monoclinic BaRhNbO6 [C2]; r²SCAN; C44 49.0 GPa; C55 44.9 GPa; C66 22.2 GPa; C15 -16.2 GPa; C25 -3.0 GPa; C35 -25.2 GPa
triclinic Ca2MoN3(001) [P-1], film 11.8 angstroms in thickness; MVS; conduction band minimum below the vacuum level 2.63 eV
orthorhombic N2O [Pnma], shear strain of +1.12% between the [001] and [100] directions; LDA (remark: doubtful); reciprocal of the direction-averaged inverse hole effective mass 3.458 mₑ
hexagonal Pd6Cu2Ag [P-6m2]; r²SCAN; CIE 1976 lightness 83; CIE a* 1; CIELAB yellow-blue coordinate b* 3; CIELAB chroma C* 3
amorphous Hf2Si2O5N2, C on O's site, mean over sites; HSE (remark: this method missed its lab check in oxides; a learned potential made the glass); unrelaxed charge transition level from E_VBM, +2 → +1 in the +2 geometry 3.17 eV; vertical charge transition level below the CBM, charge +2 to +1 1.21 eV; unrelaxed charge transition level from E_VBM, +1 → +2 in the +1 geometry 0.60 eV; vertical charge transition level below the CBM, charge +1 to +2 3.79 eV; unrelaxed charge transition level from E_VBM, +1 → 0 in the +1 geometry 3.58 eV; vertical charge transition level below the CBM, charge +1 to 0 0.80 eV
monoclinic InSnS2Br [P21/m]; r2SCAN+rVV10; EFG tensor eigenvalue V_zz for In 12.1 ×10²¹ V/m²; indium electric field gradient (EFG) asymmetry parameter 0.86; In quadrupolar coupling constant C_Q (absolute value) 226 MHz; maximum indium nuclear quadrupole resonance (NQR) frequency 35.3 MHz; EFG tensor eigenvalue V_zz for Sn -14.2 ×10²¹ V/m²; tin electric field gradient (EFG) asymmetry parameter 0.16
sulvanite Cu3NbTe4; an optimally tuned hybrid with spin-orbit coupling; theoretical band-gap energy 1.51 eV
orthorhombic CdSnAsP [I212121]; r2SCAN+rVV10; As quadrupolar coupling constant C_Q (absolute value) 115 MHz; maximum arsenic nuclear quadrupole resonance (NQR) frequency 62.3 MHz; EFG tensor eigenvalue V_zz for P -6.12 ×10²¹ V/m²; phosphorus electric field gradient (EFG) asymmetry parameter 0.74
Rb2PdSe2 [Immm], Ba substituting for Rb, 1 in 16; SevenNet-l3i5+D3(BJ) (machine-learned potential); ΔE_sub -1.59 eV
orthorhombic ScAu3(010) [Pmmn], top layer a half layer of Au, then ScAu; r²SCAN; E_vac − E_F 4.55 eV
Pb2Zr2O7 [Imma], no spin; r²SCAN; enthalpy of formation -2.38 eV per atom
monoclinic In2Sn [C2/m]; r²SCAN; unscreened Drude plasma frequency ħω_p 7.54 eV; lowest unscreened intraband plasma energy over electric-field directions 6.56 eV; lowest-energy plasmon 11.89 eV; quasi-static Q_LSPR (−ε_1/ε_2) at 633 nm 1.4; percentage of solar radiation absorbed by an opaque slab 15 %; fraction of daylight transmitted by a 10-nm-thick film 13 %
trigonal CsPbTlCl6 [P312], biaxial ε_∥ = +2%, (11-20) plane; MACE-MPA-0 (machine-learned potential); average volume per atom 42.2 Å³ per atom
trigonal AgPd2Se3 [P-3m1]; r²SCAN; abs. cross section per particle volume (small sphere in water, 400–700 nm) 14 μm²/μm³; abs. cross section per particle volume (small sphere in water, 700–1350 nm) 3.6 μm²/μm³
tetragonal HfSnO4 [I-4m2], evaluated at temperature T = 300 K; r²SCAN; phononic part of the thermal conductivity for heat flow along the crystallographic a axis 25 W m⁻¹ K⁻¹; b-axis lattice thermal conductivity 25 W m⁻¹ K⁻¹; κ_lat (c axis) 12 W m⁻¹ K⁻¹
monoclinic Co5Ni3Al18 [Cm]; r²SCAN; enthalpy of formation -0.46 eV per atom
orthorhombic Li2CdSnSe4 [Pmn21]; r2SCAN+rVV10; enthalpy of formation -0.91 eV per atom
monolayer ZrS2 on NiAl(110); r2SCAN+rVV10 with HSE06 band edges (remark: this method failed a lab check: a barrier's change between two contacts, against spectra); n-type Schottky barrier height 0.366 eV; p-type Schottky barrier height 1.62 eV
tetragonal RbInF2Cl2 [P4/mmm]; HSE06+BSE; binding energy E_bind of the lowest momentum-direct exciton 0.982 eV; optical gap (lowest bright exciton) 4.143 eV; reflectance at 589 nm 7.397 %; real part of the complex refractive index at 589 nm 1.747
tetragonal PdAu5Zn8 [I-4]; r²SCAN; intraband plasma frequency 6.39 eV; root-mean-square Fermi velocity 9.44 ×10⁵ m/s; bulk resistivity × electron mean free path 12.0 ×10⁻¹⁶ Ω m²; ω_p,min 6.05 eV; maximum Drude plasma frequency 6.55 eV; ρλ product along the best axis 11.5 ×10⁻¹⁶ Ω m²
monoclinic ZnAl2ZrN4 [Pm]; GGA-PBEsol; lowest zone-center optical phonon frequency (negative if imaginary) 128.8 cm^-1; ε_∞ (isotropic average) 6.244; directionally averaged long-wavelength refractive index 2.499
tetragonal RuIr6Cu [P4/mmm]; r²SCAN; worst-axis ρ_0λ 9.66 ×10⁻¹⁶ Ω m²
tetragonal Nb5WMn4 [P4/mmm]; r²SCAN; unscreened Drude plasma frequency ħω_p 4.87 eV; lowest unscreened intraband plasma energy over electric-field directions 4.28 eV; lowest-energy plasmon 21.56 eV; percentage of solar radiation absorbed by an opaque slab 38 %; fraction of daylight transmitted by a 10-nm-thick film 11 %; width of the hyperbolic region 0.00 eV
ZrTa2Si [Cmcm]; r²SCAN; Zr 4d PDOS per atom integrated over occupied states 3.1; zirconium 4d band centre (filled states only, Fermi level at zero) -1.72 eV; Ta 5d PDOS per atom integrated over occupied states 4.0; tantalum 5d band centre (filled states only, Fermi level at zero) -1.92 eV; Si 3p PDOS per atom integrated over occupied states 3.0; silicon 3p band centre (filled states only, Fermi level at zero) -3.37 eV